Compound, Space group, Method, Plasma frequency [eV], Rms Fermi velocity [×10⁵ m/s], Resistivity times mean free path [×10⁻¹⁶ Ω m²], Lowest plasma frequency [eV], Highest plasma frequency [eV], Resistivity times mean free path along best axis [×10⁻¹⁶ Ω m²]
tetragonal La3Mg2Zn, P4/mmm, r2SCAN meta-GGA, 2.98, 3.24, 20.8, 2.90, 3.01, 19.7